Calculated properties

DFT (r2SCAN) predicts that tetragonal CuMgPdF₆ (P4₂nm) has an energy offset ΔE to the next same-spin valence band of 0.49 eV.